DFT results

We ran vdW-DF3-opt1 on Ni₂Ta₃ (I4/mmm) and found that its density of states within about 0.2 eV of the Fermi level is 0.748 states/eV per atom.